Calculated properties

Q: What does DFT-PBEsol give for orthorhombic lanthanum tantalum oxide (LaTaO4) (Pbca) (+2.4% biaxial strain in the (001) plane)?
A: The hole effective mass (harmonic mean over directions) is 0.941 m_0, the strain-induced change in total energy is 14.38 meV/atom and the mean in-plane stress σ_∥ (positive = tensile) is 6.594 GPa.

Q: What does DFT-r2SCAN give for ScB4As5 (I-4)?
A: The hole effective mass (harmonic mean over directions) is 0.539 m_0.

Q: What does AK13 give for tetragonal titanium platinum indium antimonide (Ti2Pt2InSb) (I-42d)?
A: The hole effective mass (harmonic mean over directions) is 0.837 m_0.

Q: What does DFT (LDA) give for trigonal Mg3Se2Te (P3m1)?
A: The hole effective mass (harmonic mean over directions) is 0.468 m_0.

Q: What does DFT-r2SCAN give for triclinic NaSeO4 (P-1) (remark: doubtful)?
A: The hole effective mass (harmonic mean over directions) is 7.773 m_0.

Task: estimate the DFT-r2SCAN result for rhombohedral NaMgBi intermetallic (R-3m).
Answer: hole effective mass (harmonic mean over directions) 0.159 m_0

Task: estimate the r2SCAN+D4 result for monoclinic C6H8N2O4S (P21/m) (remark: doubtful).
Answer: hole effective mass (harmonic mean over directions) 7.000 m_0

Q: What does DFT-r2SCAN give for tetragonal AgAl3P2Te2 (P-4m2)?
A: The hole effective mass (harmonic mean over directions) is 0.616 m_0.

Q: What does TM give for orthorhombic barium thallium selenide (BaTl2Se4) (Cccm)?
A: The hole effective mass (harmonic mean over directions) is 0.942 m_0.

Q: What does GLLB-SC give for monoclinic indium aluminum phosphide (In5AlP6) (Pm) (+2.25% biaxial strain in the (010) plane, other dimensions held)?
A: The hole effective mass (harmonic mean over directions) is 0.209 m_0.